Computed values

Q: What does r2SCAN+rVV10 give for hexagonal KAs4O6Cl in P6/mmm?
A: The formation energy is -1.48 eV atom⁻¹.

Q: What does r2SCAN+rVV10 with HSE06 band edges give for cubic Pb(100) deposited on cubic KZnF3(100), lattice match 2 (remark: this method failed a lab check: a barrier's change between two metals on one substrate)?
A: The φ_Bn is 2.17 eV and the φ_Bp is 4.21 eV.

Task: estimate the r2SCAN+rVV10 with HSE06 band edges result for cubic PdAs2(110) deposited on tetragonal CaCrO4(101) (remark: this method failed a lab check: a barrier's change between two metals on one substrate).
Answer: φ_Bn 0.49 eV and φ_Bp 3.07 eV

Q: What does r²SCAN give for hexagonal AlGaBa in P-6m2?
A: The bulk modulus B is 40 GPa.

Task: estimate the r²SCAN result for rhombohedral Pt6Sr2SiP in R-3m.
Answer: Sr 4d contribution to N(E_F) in states per eV per Sr atom 0.23, Pt 5d contribution to N(E_F) in states per eV per Pt atom 0.25, Si 3p contribution to N(E_F) in states per eV per Si atom 0.36 and P 3p contribution to N(E_F) in states per eV per P atom 0.14

Q: What does r2SCAN shifted to the HSE06 gap give for tetragonal PuTlF4 in P4/mmm?
A: The lowest photon energy with direct absorption coefficient α_dir ≥ 1 μm⁻¹ is 3.35 eV, the calculated onset energy in excess of the band gap E_g is 0.62 eV, the lowest photon energy with direct absorption coefficient α_dir ≥ 10 μm⁻¹ is 6.17 eV, the α at 589 nm (direct transitions only) is 0.00 per μm and the ideal solar conversion efficiency of a 0.5 micron thick PV cell without phonon-assisted absorption is 2.2 %.

Q: What does r²SCAN give for CaYPdAu in Amm2?
A: The occupation n_4d per Y atom is 2.0, the centre of gravity of the occupied Y 4d states with respect to the Fermi energy is -2.21 eV, the occupation n_4d per Pd atom is 9.5, the centre of gravity of the occupied Pd 4d states with respect to the Fermi energy is -3.06 eV, the occupation n_5d per Au atom is 9.7 and the centre of gravity of the occupied Au 5d states with respect to the Fermi energy is -5.12 eV.

Task: estimate the HSE result for tetragonal AlZn3 in I4/mmm.
Answer: lowest ω_opt(Γ) (< 0 if imaginary) 109.5 cm-1